Computed values

CsPbI₂F in P4/mmm / r2SCAN+rVV10 shifted to the HSE06 gap / computed absorption onset relative to the band gap 0.02 eV / direct absorption onset at α = 10 μm⁻¹ 2.89 eV / direct absorption coefficient at 589 nm 0.00 per μm / ideal solar cell efficiency η (thickness L = 0.5 μm, direct absorption) 17.6 %
Ac₂MnFeO₆ in Cmmm / r2SCAN+U shifted to the HSE06 gap / computed absorption onset relative to the band gap 0.22 eV / direct absorption onset at α = 10 μm⁻¹ 3.67 eV / direct absorption coefficient at 589 nm 0.00 per μm / ideal solar cell efficiency η (thickness L = 0.5 μm, direct absorption) 8.3 %
CsVH₂Cl₈ in C2/m / r2SCAN+rVV10 shifted to the HSE06 gap / computed absorption onset relative to the band gap 0.02 eV / direct absorption onset at α = 10 μm⁻¹ 2.22 eV / direct absorption coefficient at 589 nm 8.0 per μm / ideal solar cell efficiency η (thickness L = 0.5 μm, direct absorption) 26.2 %
CsRbCl₆ in P2/m / r2SCAN+rVV10 shifted to the HSE06 gap / computed absorption onset relative to the band gap 0.12 eV / direct absorption onset at α = 10 μm⁻¹ 3.98 eV / direct absorption coefficient at 589 nm 0.00 per μm / ideal solar cell efficiency η (thickness L = 0.5 μm, direct absorption) 0.2 %
Rb4YPu3O12 in I4/mmm / r2SCAN shifted to the HSE06 gap / computed absorption onset relative to the band gap 0.40 eV / direct absorption onset at α = 10 μm⁻¹ 2.59 eV / direct absorption coefficient at 589 nm 0.00 per μm / ideal solar cell efficiency η (thickness L = 0.5 μm, direct absorption) 10.5 %
RbCuVCl6 in C2 / r2SCAN+U+rVV10 shifted to the HSE06 gap / computed absorption onset relative to the band gap 0.10 eV / direct absorption onset at α = 10 μm⁻¹ 3.68 eV / direct absorption coefficient at 589 nm 0.00 per μm / ideal solar cell efficiency η (thickness L = 0.5 μm, direct absorption) 9.1 %
DyHoMgS₄ in Imma / r2SCAN shifted to the HSE06 gap (remark: 4f levels left out) / computed absorption onset relative to the band gap 0.75 eV / direct absorption onset at α = 10 μm⁻¹ 3.84 eV / direct absorption coefficient at 589 nm 0.00 per μm / ideal solar cell efficiency η (thickness L = 0.5 μm, direct absorption) 1.5 %
InTiSnCl₆ in C2 / r2SCAN+U+rVV10 shifted to the HSE06 gap / computed absorption onset relative to the band gap 0.18 eV / direct absorption onset at α = 10 μm⁻¹ 3.39 eV / direct absorption coefficient at 589 nm 0.00 per μm / ideal solar cell efficiency η (thickness L = 0.5 μm, direct absorption) 7.5 %
aluminum monotelluride in P6₃/mmc / r2SCAN+rVV10 shifted to the HSE06 gap / computed absorption onset relative to the band gap 1.29 eV / direct absorption onset at α = 10 μm⁻¹ 3.12 eV / direct absorption coefficient at 589 nm 0.00 per μm / ideal solar cell efficiency η (thickness L = 0.5 μm, direct absorption) 4.6 %
Ge₂WF₈ in P1̄ / r2SCAN+U+rVV10 shifted to the HSE06 gap / computed absorption onset relative to the band gap 1.03 eV / direct absorption onset at α = 10 μm⁻¹ 5.35 eV / direct absorption coefficient at 589 nm 0.00 per μm / ideal solar cell efficiency η (thickness L = 0.5 μm, direct absorption) 1.4 %
K₅AmO₅ in C2/m / r2SCAN shifted to the HSE06 gap / computed absorption onset relative to the band gap 0.84 eV / direct absorption onset at α = 10 μm⁻¹ 3.97 eV / direct absorption coefficient at 589 nm 0.00 per μm / ideal solar cell efficiency η (thickness L = 0.5 μm, direct absorption) 1.3 %
Hf₂N₂S in P6₃/mmc / r2SCAN shifted to the HSE06 gap / computed absorption onset relative to the band gap 2.04 eV / direct absorption onset at α = 10 μm⁻¹ 4.05 eV / direct absorption coefficient at 589 nm 0.00 per μm / ideal solar cell efficiency η (thickness L = 0.5 μm, direct absorption) 0.4 %
Sr₃Ca₄Sn₄ in Immm / r2SCAN shifted to the HSE06 gap / computed absorption onset relative to the band gap 0.23 eV / direct absorption onset at α = 10 μm⁻¹ 1.29 eV / direct absorption coefficient at 589 nm 55 per μm / ideal solar cell efficiency η (thickness L = 0.5 μm, direct absorption) 4.5 %
CsK₂TcO₄ in I4̄2m / r2SCAN shifted to the HSE06 gap / computed absorption onset relative to the band gap 0.30 eV / direct absorption onset at α = 10 μm⁻¹ 3.06 eV / direct absorption coefficient at 589 nm 0.00 per μm / ideal solar cell efficiency η (thickness L = 0.5 μm, direct absorption) 6.0 %
InAsS₃ in Pnma / r2SCAN+rVV10 shifted to the HSE06 gap / computed absorption onset relative to the band gap 0.23 eV / direct absorption onset at α = 10 μm⁻¹ 2.50 eV / direct absorption coefficient at 589 nm 4.8 per μm / ideal solar cell efficiency η (thickness L = 0.5 μm, direct absorption) 22.1 %
Li₂BiNpTe₄ in P2/m / r2SCAN+rVV10 shifted to the HSE06 gap / computed absorption onset relative to the band gap 0.28 eV / direct absorption onset at α = 10 μm⁻¹ 2.39 eV / direct absorption coefficient at 589 nm 5.6 per μm / ideal solar cell efficiency η (thickness L = 0.5 μm, direct absorption) 22.3 %